## TiRh5In4 [No. 123]
r2SCAN results
cell volume V (10 atoms): 161.4 Å³
volume per atom: 16.14 Å³

## Pd3Ga [I4/mcm]
PBE results
conventional cell volume: 242.7 Å³
number of formula units Z: 4

## Ba3SiO [Pm-3m]
HSE06 results
conventional cell volume: 153.5 Å³
number of formula units Z: 1
volume per atom: 30.69 Å³

## L12 Pt3Ni
PBEsol results
volume of the conventional unit cell (4 atoms): 55.94 Å³